Computed values

At the r2SCAN+SOC level, niobium-site tin (SnNb) (next to 9 Nb and 5 Ta) in monoclinic Ta2Nb5 (space group No. 12) (site fraction 1/20) (remark: doubtful: it includes the strain energy of another functional's geometry) shows a substitution energy of -0.50 eV.
According to r2SCAN+rVV10, orthorhombic molybdenum diphosphide (space group No. 36) has a shear modulus of 137 GPa and a Young's modulus of 330 GPa.
At the LDA level, tetragonal Pd2AgSb (space group No. 123) shows a density of states within about 0.2 eV of the Fermi level of 0.401 states/eV per atom and a mean Fermi velocity of 6.653 10⁵ m/s.
According to MACE-MPA-0 (machine-learned potential), tetragonal Tl2FeSnTe4 (space group No. 121) has a volume of 33.8 Å³ per atom.
According to r2SCAN, RbK4AuAs2 (space group R-3m) has a lowest optical phonon at the zone centre (negative if imaginary) of 44.12 cm⁻¹, a mean electronic relative permittivity of 5.686 and a long-wavelength refractive index (mean over directions) of 2.385.
At the r2SCAN+U+rVV10 level, monoclinic Na2VCl5 (space group No. 12) shows an energy of formation of -1.73 eV per atom.
At the r2SCAN level, trigonal Zr6ON (space group No. 163) shows a mean interband ε2 from 800 to 2500 nm of 35.
According to HSE06, monoclinic BaCa2F6 (space group No. 12) has a computed least direct gap of 8.33 eV and a computed band gap with spin-orbit coupling of 8.31 eV.
According to r2SCAN, orthorhombic Sc2HfCu4Si4 (space group No. 71) has an interband ε2 (0.5 eV) of 35, an interband ε2 (0.75 eV) of 25, an interband ε2 (1 eV) of 22, an interband ε2 (1.25 eV) of 25, an interband ε2 (1.5 eV) of 20 and an interband ε2 (2 eV) of 19.
According to r2SCAN+rVV10 with HSE06 band edges, sulfur-site fluorine (FS) in δ-germanium disulfide (space group No. 142) (16d: 0, 0.25, 0.01) has a transition level above valence band (+1/0) of 1.64 eV, a transition level below conduction band (+1/0) of 1.71 eV, a transition level above valence band (0/-1) of 2.02 eV and a transition level below conduction band (0/-1) of 1.33 eV.
According to HSE06, the (100) surface of Ti2ZnSn (space group I4/mmm) (4.0 Å film) has a work function of 4.02 eV.
At the HSE06+D3 level, rhombohedral GeI3 (space group No. 148) shows a volume of 46.6 Å³ per atom.
At the HSE06 + spin-orbit coupling level, cubic Ru2HfSi (space group No. 225) shows a undoped conductivity over relaxation time (600 K) of 0.0073 ×10¹⁸ per Ω m s and a undoped conductivity over relaxation time (900 K) of 0.17 ×10¹⁸ per Ω m s.
According to r2SCAN, the (101) facet of orthorhombic TiFe6Al6 (space group No. 71) (2 Al termination above 4 Fe and, on the other side, TiFe2Al2 termination above 2 Al) has a mean surface energy of 2.14 J/m² and a mean tensile surface stress averaged over directions of 0.3 N/m.
At the r2SCAN level, Ni5CuZn6 (space group Cmmm) (remark: elastically unstable) shows an elastic constant (C11) of 290 GPa, an elastic constant (C12) of 41.0 GPa, an elastic constant (C13) of 161 GPa, an elastic constant (C22) of 289 GPa, an elastic constant (C23) of 154 GPa and an elastic constant (C33) of 180 GPa.
At the r2SCAN level, V2RuIr (space group P21/m) shows a net spin moment (with spin-orbit coupling) of 0.55 μB per formula unit.
At the r2SCAN level, the (10-10) facet of D019 Ni3In (In termination above Ni) shows a work function of 4.38 eV.
According to r2SCAN+rVV10, Fd-3m YPt2(100) on Fm-3m CaO(100) has a shortest distance across of 2.24 Å and an interface dipole of 2.03 eV.
At the r2SCAN level, Y6IrSe3S2 (space group C2/m) shows a computed band gap with spin-orbit coupling of 0.00 eV.
At the r2SCAN+rVV10 level, Ag2Ge3Te4 (space group C2/m) shows a volume of 26.4 Å³ per atom.
At the r2SCAN+rVV10 level, rhombohedral Y8Bi3Te4Se (space group No. 166) shows a shear modulus of 37.0 GPa, a Young's modulus of 93.4 GPa, a Poisson ratio of 0.26, a density of 6.87 g/cm³, a hydrostatic bulk modulus of 66.0 GPa and a universal anisotropy index of 1.8.
According to r2SCAN with HSE06 band edges, Pt3In on CdTe(001) (remark: this method failed its lab check) has an electron barrier of 0.48 eV and a hole barrier of 0.76 eV.
At the r2SCAN+rVV10 with HSE06 band edges level, a selenium vacancy defect (VSe) in tetragonal In2TeSe4 (space group No. 87) (at the allowed chemical potentials that minimize its formation energy) (remark: further charges may be stable) shows a formation energy with Fermi level in mid gap of 1.69 eV.
At the BEEF-vdW level, monoclinic ordered Ba0.5Ca0.5Mn2As2 (space group No. 6) shows a computed band gap of 0.00 eV.